At the r²SCAN level, trigonal B3 Pt1 Ti2 (space group P$\bar{3}$m1) shows a density of 8.62 g/cm³, an energy above competing phases of 96 meV/atom, a cohesive energy of 6.59 eV/atom and a states at Fermi level of 0.19 per eV per atom.

According to r2SCAN with HSE06 band edges, the point defect $\mathrm{O_{i}}$ in trigonal In4 O9 Sc2 (space group P$\bar{3}$c1) has a transition level above valence band (+2/+1) of 0.71 eV, a transition level below conduction band (+2/+1) of 3.30 eV, a transition level above valence band (+1/0) of 0.90 eV, a transition level below conduction band (+1/0) of 3.11 eV, a transition level above valence band (0/-2) of 2.55 eV and a transition level below conduction band (0/-2) of 1.46 eV.